RbSnSb (#186) by DFT (r2SCAN) → cell volume 234.7 Å³, number of formula units Z 2
LiCuI2 (I-42d) by HSE06+D3 → cell volume (16 atoms) 448.3 Å³